With DFT (r2SCAN), we obtain for LaGaOSe2 in Pca21 a total magnetic moment per formula unit of 0.00 μB.
With DFT (r2SCAN), we obtain for monoclinic Ba$_3$ZrO$_5$ in No. 15 a total magnetic moment per formula unit of 0.00 μB.
With DFT (r2SCAN), we obtain for rhombohedral Mn$_3$Co$_2$ in No. 166 a total magnetic moment per formula unit of 0.00 μB.
With PBE+U, we obtain for orthorhombic EuPdCd$_4$ in No. 63 (remark: another spin order may be lower) a total magnetic moment per formula unit of 7.18 μB.